According to HSE06, Mg2NH (R-3m) has a calculated smallest direct gap of 3.018 eV.
At the r²SCAN+U level, O'3-NaNiO2 shows a quadrupole coupling size (Ni) of 13.6 MHz, a highest NQR line (Ni) of 6.99 MHz, a field gradient Vzz (O) of -6.47 ×10²¹ V/m², a field gradient's asymmetry (O) of 0.25, a quadrupole coupling size (O) of 4.01 MHz and a highest NQR line (O) of 1.19 MHz.
At the r²SCAN+rVV10 level, yttrium bismuth antimonide (Y8Bi3Sb3) (C2) shows a magnetisation of 0.16 T and a spin polarisation at Fermi level of -11 %.
At the r²SCAN+U level, Fe(TeO3)F (P2_1/c) (600 K) shows a frequency below which heat is carried in 100 nm grains (50%) of 61 cm-1 and a frequency below which heat is carried in 100 nm grains (90%) of 236 cm-1.